DFT results

glassy Ni<sub>61</sub>Au<sub>22</sub>P<sub>17</sub> by r2SCAN (remark: a learned potential made the glass; the alloy has partly unmixed) => states at Fermi level 0.62 per eV per atom, bare Sommerfeld coefficient 1.8 ×10⁻⁴ k_B/K per atom
amorphous W62Ni14Nb13Mo11 by r2SCAN (remark: a learned potential made the glass; some cells are partly ordered) => states at Fermi level 0.78 per eV per atom, bare Sommerfeld coefficient 2.2 ×10⁻⁴ k_B/K per atom
glassy Zr<sub>51</sub>Y<sub>49</sub> by r2SCAN (remark: a learned potential made the glass; some cells are partly ordered) => states at Fermi level 1.2 per eV per atom, bare Sommerfeld coefficient 3.4 ×10⁻⁴ k_B/K per atom
glassy W<sub>76</sub>Si<sub>24</sub> by r2SCAN (remark: a learned potential made the glass) => states at Fermi level 0.54 per eV per atom, bare Sommerfeld coefficient 1.6 ×10⁻⁴ k_B/K per atom
amorphous Ti56Zr32Al12 by r2SCAN (remark: a learned potential made the glass; some cells are partly ordered) => states at Fermi level 1.1 per eV per atom, bare Sommerfeld coefficient 3.2 ×10⁻⁴ k_B/K per atom
glassy Cr<sub>50</sub>Al<sub>25</sub>C<sub>25</sub> by r2SCAN (remark: a learned potential made the glass) => states at Fermi level 0.64 per eV per atom, bare Sommerfeld coefficient 1.8 ×10⁻⁴ k_B/K per atom
MoAmRa<sub>2</sub>O<sub>6</sub> (space group Fmmm) by r2SCAN+U => states at Fermi level 0.03 per eV per atom, unenhanced Sommerfeld coefficient 0.6 mJ/(mol K²), density 9.27 g/cm³, formation energy with spin-orbit coupling -2.859 eV/atom, states at Fermi level with spin-orbit coupling 0.06 per eV per atom
glassy Ti<sub>43</sub>Zr<sub>30</sub>Si<sub>27</sub> by r2SCAN (remark: a learned potential made the glass) => states at Fermi level 0.92 per eV per atom, bare Sommerfeld coefficient 2.6 ×10⁻⁴ k_B/K per atom
glassy Mo<sub>63</sub>Si<sub>37</sub> by r2SCAN (remark: a learned potential made the glass) => states at Fermi level 0.61 per eV per atom, bare Sommerfeld coefficient 1.7 ×10⁻⁴ k_B/K per atom
amorphous Zr80B20 by r2SCAN (remark: a learned potential made the glass) => states at Fermi level 0.90 per eV per atom, bare Sommerfeld coefficient 2.5 ×10⁻⁴ k_B/K per atom
SmOs2 (space group P63/mmc) by r2SCAN (remark: 4f levels left out) => states at Fermi level 0.98 per eV per atom, unenhanced Sommerfeld coefficient 6.90 mJ/(mol K²), density 16.01 g/cm³, states at Fermi level with spin-orbit coupling 0.95 per eV per atom
hcp Tb (space group P63/mmc) by r2SCAN => states at Fermi level 1.19 per eV per atom, unenhanced Sommerfeld coefficient 2.81 mJ/(mol K²), density 8.08 g/cm³, net moment without 4f moments 0.00 μB per formula unit; vs lab value: Sommerfeld coefficient 4.1 mJ/(mol K²), density 8229 kg/m³ (293 K)
AmCu<sub>3</sub>SrRaO<sub>7</sub> (space group Pmm2) by r2SCAN+U => states at Fermi level 0.37 per eV per atom, unenhanced Sommerfeld coefficient 11.4 mJ/(mol K²), density 8.17 g/cm³, formation energy with spin-orbit coupling -1.996 eV/atom, states at Fermi level with spin-orbit coupling 0.36 per eV per atom
PaCe<sub>6</sub>O<sub>12</sub> (space group R-3) by r2SCAN+U => states at Fermi level 0.96 per eV per atom, unenhanced Sommerfeld coefficient 43.1 mJ/(mol K²), density 6.92 g/cm³, states at Fermi level with spin-orbit coupling 0.96 per eV per atom
glassy W<sub>62</sub>Si<sub>38</sub> by r2SCAN (remark: a learned potential made the glass) => states at Fermi level 0.49 per eV per atom, bare Sommerfeld coefficient 1.3 ×10⁻⁴ k_B/K per atom
BaCoFeCmO<sub>6</sub> (space group Cm) by r2SCAN+U => states at Fermi level 0.12 per eV per atom, unenhanced Sommerfeld coefficient 0.34 ×10⁻⁴ k_B/K per atom, density 8.43 g/cm³, net moment 1 μB per formula unit, formation energy with spin-orbit coupling -2.261 eV/atom
delta-Ce<sub>11</sub>O<sub>20</sub> by r2SCAN+U => states at Fermi level 0.88 per eV per atom, unenhanced Sommerfeld coefficient 64.2 mJ/(mol K²), density 6.73 g/cm³
PrDyYb2S6 (space group P21/m) by r2SCAN+rVV10 (remark: 4f levels left out) => states at Fermi level 0.48 per eV per atom, unenhanced Sommerfeld coefficient 11.4 mJ/(mol K²), density 6.07 g/cm³, net moment without the 4f moments of Pr and Dy 0.00 μB per formula unit, formation energy with spin-orbit coupling -2.269 eV/atom
amorphous Mo59Ta41 by r2SCAN (remark: a learned potential made the glass) => states at Fermi level 0.83 per eV per atom, bare Sommerfeld coefficient 2.4 ×10⁻⁴ k_B/K per atom
IrSm<sub>3</sub> (space group Pnma) by r2SCAN (remark: 4f levels left out) => states at Fermi level 0.96 per eV per atom, unenhanced Sommerfeld coefficient 9.00 mJ/(mol K²), density 9.37 g/cm³, net moment without 4f moments 0.33 μB per formula unit, states at Fermi level with spin-orbit coupling 0.87 per eV per atom
glassy W<sub>61</sub>Ni<sub>39</sub> by r2SCAN (remark: a learned potential made the glass; some cells are partly ordered) => states at Fermi level 0.80 per eV per atom, bare Sommerfeld coefficient 2.3 ×10⁻⁴ k_B/K per atom